DFT results

calcium magnesium cobalt fluoride CaMgCoF₆ [P3̄1c] by r²SCAN+U => r.m.s. amplitude of thermal vibration of F along the c-axis at T = 298 K 0.116 Å, u_rms of F perpendicular to c at 298 K 0.105 Å
lanthanum cobalt iron oxide La₂CoFeO₆ [R3̄] by r²SCAN+U => r.m.s. amplitude of thermal vibration of La along the c-axis at T = 298 K 0.073 Å, u_rms of La perpendicular to c at 298 K 0.070 Å, r.m.s. amplitude of thermal vibration of Co along the c-axis at T = 298 K 0.052 Å, u_rms of Co perpendicular to c at 298 K 0.052 Å, r.m.s. amplitude of thermal vibration of Fe along the c-axis at T = 298 K 0.060 Å, u_rms of Fe perpendicular to c at 298 K 0.060 Å
Zr3Cu4Si4 [Immm] by r²SCAN => RMS atomic displacement (Si, a axis, 298 K) 0.067 Å, rms vibrational amplitude of Si in the b direction at 298 K 0.084 Å, r.m.s. amplitude of thermal vibration of Si along the c-axis at T = 298 K 0.070 Å
Gd2GeO5 [C2/c] by r²SCAN => RMS atomic displacement (Gd, a axis, 298 K) 0.074 Å, rms vibrational amplitude of Gd in the b direction at 298 K 0.080 Å, r.m.s. amplitude of thermal vibration of Gd along the c-axis at T = 298 K 0.071 Å, RMS atomic displacement (Ge, a axis, 298 K) 0.067 Å, rms vibrational amplitude of Ge in the b direction at 298 K 0.070 Å, r.m.s. amplitude of thermal vibration of Ge along the c-axis at T = 298 K 0.077 Å
γ-FeO(OH) [Cmc21] by r²SCAN+U+rVV10 => RMS atomic displacement (H, a axis, 298 K) 0.147 Å, rms vibrational amplitude of H in the b direction at 298 K 0.133 Å, r.m.s. amplitude of thermal vibration of H along the c-axis at T = 298 K 0.134 Å
EuDy2S4 [Pnma] by r²SCAN => RMS atomic displacement (Eu, a axis, 298 K) 0.113 Å, rms vibrational amplitude of Eu in the b direction at 298 K 0.089 Å, r.m.s. amplitude of thermal vibration of Eu along the c-axis at T = 298 K 0.099 Å, RMS atomic displacement (Dy, a axis, 298 K) 0.093 Å, rms vibrational amplitude of Dy in the b direction at 298 K 0.081 Å, r.m.s. amplitude of thermal vibration of Dy along the c-axis at T = 298 K 0.085 Å
C₁₂H₂₂N₂O₂S₂ [P1̄] by r²SCAN+rVV10 => RMS atomic displacement (O, a axis, 298 K) 0.159 Å, rms vibrational amplitude of O in the b direction at 298 K 0.248 Å, r.m.s. amplitude of thermal vibration of O along the c-axis at T = 298 K 0.159 Å, RMS atomic displacement (N, a axis, 298 K) 0.145 Å, rms vibrational amplitude of N in the b direction at 298 K 0.188 Å, r.m.s. amplitude of thermal vibration of N along the c-axis at T = 298 K 0.138 Å
bismuth platinum scandium oxide BiPtScO₆ [P4₂nm] by r²SCAN => r.m.s. amplitude of thermal vibration of Bi along the c-axis at T = 298 K 0.051 Å, u_rms of Bi perpendicular to c at 298 K 0.061 Å, r.m.s. amplitude of thermal vibration of Pt along the c-axis at T = 298 K 0.046 Å, u_rms of Pt perpendicular to c at 298 K 0.051 Å, r.m.s. amplitude of thermal vibration of Sc along the c-axis at T = 298 K 0.059 Å, u_rms of Sc perpendicular to c at 298 K 0.071 Å
cesium holmium cobalt selenide CsHoCoSe₃ [Cmcm] by r²SCAN+rVV10 => RMS atomic displacement (Cs, a axis, 298 K) 0.130 Å, rms vibrational amplitude of Cs in the b direction at 298 K 0.128 Å, r.m.s. amplitude of thermal vibration of Cs along the c-axis at T = 298 K 0.179 Å, RMS atomic displacement (Ho, a axis, 298 K) 0.088 Å, rms vibrational amplitude of Ho in the b direction at 298 K 0.121 Å, r.m.s. amplitude of thermal vibration of Ho along the c-axis at T = 298 K 0.092 Å
barium calcium titanium oxide BaCaTi₂O₆ [Amm2] by r²SCAN => RMS atomic displacement (Ti, a axis, 298 K) 0.060 Å, rms vibrational amplitude of Ti in the b direction at 298 K 0.061 Å, r.m.s. amplitude of thermal vibration of Ti along the c-axis at T = 298 K 0.074 Å, RMS atomic displacement (O, a axis, 298 K) 0.086 Å, rms vibrational amplitude of O in the b direction at 298 K 0.082 Å, r.m.s. amplitude of thermal vibration of O along the c-axis at T = 298 K 0.093 Å
F₅SbTl₂ [Cmcm] by r²SCAN+rVV10 => RMS atomic displacement (F, a axis, 298 K) 0.173 Å, rms vibrational amplitude of F in the b direction at 298 K 0.197 Å, r.m.s. amplitude of thermal vibration of F along the c-axis at T = 298 K 0.178 Å
AgRbS₂SeZr [P2₁/m] by r²SCAN+rVV10 => RMS atomic displacement (S, a axis, 298 K) 0.099 Å, rms vibrational amplitude of S in the b direction at 298 K 0.087 Å, r.m.s. amplitude of thermal vibration of S along the c-axis at T = 298 K 0.102 Å